monoclinic SrFe₂O₄ (space group P2₁, no. 4), couplings: orders-hse06, transition: Néel, kelvin: 300 / UppASD on a fit to orders in HSE06 / frequency of the highest magnons at 300 K: 26.3 THz / width of the highest magnons' line at 300 K: 1.3 THz / Néel temperature that the spin dynamics takes: 969 K